## La3MoO7(110) surface [Cmcm], outermost layer a half-occupied layer of O, subsurface 2 O and La and, on the other side, outermost layer a half-occupied layer of O, subsurface 3 O
r²SCAN+U results
avg. surface energy γs: 0.79 J m⁻²
energy of occupied surface states above the valence band maximum: 0.48 eV
average tensile surface stress (τ11 + τ22)/2: 1.1 N/m

## CaAg2SnS4 [I-42m], p-type conduction
HSE06+SOC results
thermopower at 600 K for a doping level of 1e+18 cm⁻³: 734 uV/K
thermopower at 600 K for a doping level of 1e+19 cm⁻³: 536 uV/K
thermopower at 600 K for a doping level of 1e+20 cm⁻³: 342 uV/K
thermopower at 600 K for a doping level of 1e+21 cm⁻³: 167 uV/K

## Mo2FeCo3 [P6_3/mmc]
r²SCAN results
free-carrier plasma frequency: 2.99 eV
square root of the mean-square Fermi velocity: 1.98 ×10⁵ m/s
ρλ: 12.4 ×10⁻¹⁶ Ω m²
minimum unscreened plasma frequency: 2.97 eV
maximum plasma frequency: 2.99 eV
ρλ along the most favorable axis: 11.8 ×10⁻¹⁶ Ω m²

## SrAu2Ga2 [Cmme], aluminum atom occupying a gallium lattice site (5-fold site), 1 in 12
r²SCAN results
a: 6.304 Å
lattice parameter b: 6.379 Å
unit-cell parameter c: 10.60 Å
average nearest-neighbor distance at the 5-coordinate dopant site: 2.578 Å
relative change in volume per atom: -0.205 %

## crystalline TaZrN2/a-HfO2 interface, interfacial oxygen 4.5 nm⁻²
r²SCAN results
remark: a learned potential made the glass; this method failed its lab check
gate electrode EWF: 4.264 eV

## Mn2CoBe(100) surface [P4_2/mnm]
r²SCAN results
surface formation energy: 2.15 J m⁻²

## La2CuAg [Pmn2_1]
r²SCAN results
real part of the relative permittivity at 633 nm: -8.3
dielectric loss factor ε″ at 633 nm wavelength: 13

## AlN(000-1)–Pt2Sn3 interface
r²SCAN with HSE06 band edges results
remark: this method failed its lab check
electron Schottky barrier: 3.37 eV
hole Schottky barrier: 2.24 eV

## cubic perovskite CsYbF3
r²SCAN results
lightness in the CIE L*a*b* color space: 38
CIE 1976 a* coordinate: -8
b* value: 13
C* (CIELAB color): 15

## Mg3AgIn2 [P4/mmm]
r²SCAN results
absorptive part of the interband relative permittivity at 0.5 eV: 79
absorptive part of the interband relative permittivity at 0.75 eV: 77
absorptive part of the interband relative permittivity at 1 eV: 50
absorptive part of the interband relative permittivity at 1.25 eV: 23
absorptive part of the interband relative permittivity at 1.5 eV: 20
absorptive part of the interband relative permittivity at 2 eV: 15

## Cr4OF11 [P1]
r²SCAN+U results
ΔE_hull: 28 meV atom⁻¹
density: 3.93 g/cm³

## PrPdCd [P-62m]
r²SCAN results
resistivity ρ at 300 K: 51.0 micro-ohm cm

## Na3La2PuSe6 [C2/m]
HSE06 results
computed smallest valence-to-conduction band separation at the same k-point: 2.72 eV

## Ti6BSe2 [P-62m]
r²SCAN results
mean imaginary dielectric constant ε₂ due to interband transitions at wavelengths of 800 to 2500 nm: 40

## Y6ReO12 [R-3]
r²SCAN results
mean Bader atomic volume of yttrium: 12.4 Å³
mean Bader atomic volume of rhenium: 9.8 Å³
mean Bader atomic volume of oxygen: 14.3 Å³

## Sc4TcTl3 [P4/mmm]
r²SCAN results
bare conduction-electron plasma energy Ep: 3.88 eV
lowest bare plasma energy over all polarisations: 2.78 eV
lowest plasmon frequency: 11.78 eV
solar energy absorption of an opaque layer: 45 %
light transmittance τv of a 10 nm layer: 19 %
spectral width of the hyperbolic regime: 0.00 eV